DFT results

Formula; Space group; System; experiment; Functional; Result
tungsten aluminum boride W8Al3B; P422; -; -; MS1; electronic DOS in a window of about ±0.4 eV centered on the Fermi energy 0.637 states/eV per atom
VCr intermetallic; Imma; -; -; r²SCAN; "imaginary part of the interband dielectric function at 3 eV 32; imaginary part of the interband dielectric function at 5 eV 8.9"
copper molybdenum selenide Cu2MoSe4; P-42m; molybdenum antisite on the selenium site, at the defect's most favorable μ limit; -; r2SCAN+rVV10 with HSE06 band edges; formation energy for E_F in the middle of the band gap 5.32 eV
C6H14I4N2O2Zn; P-1; -; -; r2SCAN+rVV10; "per-atom electron population of the occupied C(2p) states 2.8; occupied C 2p band centre relative to the VBM -5.33 eV; per-atom electron population of the occupied O(2p) states 5.0; occupied O 2p band centre relative to the VBM -5.25 eV; per-atom electron population of the occupied I(5p) states 5.6; occupied I 5p band centre relative to the VBM -1.00 eV"
ZrCrCo intermetallic; Amm2; -; -; r²SCAN; "logarithmic volume derivative of the magnetic moment 2.70; K 105 GPa"
CdAt2; I-42d; -; -; PBEsol; atomic volume 42.9 Å^3/atom
CaNb2O6(010) grown on BiAlO3(11-20); -; -; -; r2SCAN+rVV10; smallest cross-interface atomic separation 1.88 angstrom
AuTeI; P2_1/c; -; optical gap = 0.9 eV (approximate value, spectral reflectance); HSE06; "calculated minimum direct energy gap 1.45 eV; calculated band gap with SOC 1.15 eV; calculated min. direct gap (incl. SOC) 1.30 eV"